Computed values

Compound; Space group; System; Method; Remark; Result
orthorhombic TiNbSn₂ intermetallic; Pmm2; -; r²SCAN; -; formation energy per atom -0.2 eV/atom
aluminum magnesium oxynitride glass (Mg/(Al+Mg) = 0.06, N/(N+O) = 0.5); -; -; r2SCAN+rVV10; a learned potential made the glass; "vibrational specific heat (harmonic, T = 500 K) 1.01 J/g·K; vibrational specific heat (harmonic, T = 600 K) 1.07 J/g·K"
rhombohedral BaRhPt₂In₄ intermetallic; R3̄m; -; r²SCAN; -; "Bader partial charge averaged over Ba sites 1.24 e; Bader partial charge averaged over Rh sites -0.57 e; Bader partial charge averaged over Pt sites -1.18 e; Bader partial charge averaged over In sites 0.42 e"
rhombohedral Ba₃FeRhO₆ (barium iron rhodium oxide); R3̄c; -; HSE06; -; "highest Fe on-site moment magnitude within atom-centered spheres 4.02 μ_B; highest O on-site moment magnitude within atom-centered spheres 0.12 μ_B"
wolframite-type TaScO₄; -; free holes; r2SCAN + SOC; -; "largest ratio of power factor to scattering time at 300 K 21 ×10¹⁰ W/(m K² s); largest ratio of power factor to scattering time at 600 K 38 ×10¹⁰ W/(m K² s); largest ratio of power factor to scattering time at 900 K 43 ×10¹⁰ W/(m K² s)"
rhombohedral perovskite TiHgO₃; R3c; -; r2SCAN+rVV10; -; net magnetic moment μ 0.0 μ_B/atom
orthorhombic Ba₄InBi₈ intermetallic; Pmm2; -; r2SCAN+rVV10; -; "shortest In–Bi distance 3.00 angstrom; smallest bismuth–bismuth separation d_min 3.15 angstrom; shortest Ba–Bi distance 3.54 angstrom; shortest Ba–In distance 3.77 angstrom"
orthorhombic Y₂TeSe₂; Immm; (011) face; r2SCAN+rVV10; -; surface IP 5.8 eV